| Crystal | Space group | System | Functional | Calculated band gap [eV] |
|---|---|---|---|---|
| Ge2OsTe2 | P21/c | - | HSE | 0.8 |
| InAlAsSb | Pmn21 | (100) surface, 19.5 Å film | HSE12 | 1.8 |